First-principles data

DFT-r2SCAN predicts that tetragonal barium lanthanum indium oxide (BaLa$_{2}$In$_{2}$O$_{7}$) (P4$_{2}$/mnm, No. 136) (at T = 300 K) has a median heat-carrier MFP of 27 nm, a median group velocity of heat-carrying phonons of 2.4 km s⁻¹ and a median relaxation time τ of the heat carriers of 11 ps. DFT-r2SCAN predicts that Sm2MoO6 (C2/c) (at 300 K) has a median heat-carrier MFP of 27 nm, a median group velocity of heat-carrying phonons of 2.6 km s⁻¹ and a median relaxation time τ of the heat carriers of 8.9 ps. DFT-r2SCAN predicts that Na3VO4·3H2O (R3) (at 300 K) has a median heat-carrier MFP of 6.6 nm, a median group velocity of heat-carrying phonons of 3.0 km s⁻¹ and a median relaxation time τ of the heat carriers of 2.0 ps. r²SCAN+rVV10 predicts that trigonal manganese thiophosphate (P-31m, No. 162) (at T = 600 K) has a median heat-carrier MFP of 22 nm, a median group velocity of heat-carrying phonons of 3.2 km s⁻¹ and a median relaxation time τ of the heat carriers of 6.3 ps. r²SCAN+rVV10 predicts that MgCd2ZnTe4 (I-4) (at 300 K) has a median heat-carrier MFP of 190 nm, a median group velocity of heat-carrying phonons of 1.7 km s⁻¹ and a median relaxation time τ of the heat carriers of 93 ps. r²SCAN+rVV10 gives trigonal CaMg$_{2}$SbAs (P3m1, No. 156) (at T = 300 K) a median heat-carrier MFP of 37 nm, a median group velocity of heat-carrying phonons of 2.5 km s⁻¹ and a median relaxation time τ of the heat carriers of 12 ps. DFT-r2SCAN gives cubic manganese indium chromium sulfide (MnInCr$_{4}$S$_{8}$) (F-43m, No. 216) (at T = 600 K) a median heat-carrier MFP of 60 nm, a median group velocity of heat-carrying phonons of 2.9 km s⁻¹ and a median relaxation time τ of the heat carriers of 16 ps. DFT-r2SCAN gives trigonal calcium zinc fluoride (CaZn$_{2}$F$_{6}$) (P-31m, No. 162) (at T = 300 K) a median heat-carrier MFP of 20 nm, a median group velocity of heat-carrying phonons of 2.5 km s⁻¹ and a median relaxation time τ of the heat carriers of 6.8 ps. r²SCAN+U gives Ac2NiO4 (I4/mmm) (at 300 K) a median heat-carrier MFP of 21 nm, a median group velocity of heat-carrying phonons of 2.7 km s⁻¹ and a median relaxation time τ of the heat carriers of 7.8 ps. r²SCAN+U predicts that monoclinic NiCrO$_{4}$·H$_{2}$O (C2/c, No. 15) (at T = 300 K) has a median heat-carrier MFP of 13 nm, a median group velocity of heat-carrying phonons of 2.7 km s⁻¹ and a median relaxation time τ of the heat carriers of 4.6 ps. r²SCAN+rVV10 predicts that monoclinic GeSi$_{2}$Se$_{6}$ (C2/c, No. 15) (at T = 600 K) has a median heat-carrier MFP of 14 nm, a median group velocity of heat-carrying phonons of 1.8 km s⁻¹ and a median relaxation time τ of the heat carriers of 8.0 ps. r²SCAN+rVV10 gives monoclinic Ba$_{3}$Se$_{2}$S (C2/c, No. 15) (at T = 300 K) a median heat-carrier MFP of 42 nm, a median group velocity of heat-carrying phonons of 1.8 km s⁻¹ and a median relaxation time τ of the heat carriers of 20 ps.